Simulation summary

Formula  Space group  Method  Result
orthorhombic germanium(II) sulfide  -  rev-vdW-DF2  unit cell volume (8 atoms) 166.6 Å³
In2Ga2PSb3  P3m1  PET-OMat-S (machine-learned potential)  unit cell volume 245.6 Å³; number of formula units Z 1